DFT results

TiZnCd2In3 (space group C2/m) / r²SCAN+rVV10 / DOS near E_F (about ±0.2 eV): 0.340 states/eV per atom